At the PBEsol level, InGaSTe (C2) shows a conventional cell volume (16 atoms) of 428.1 Å³.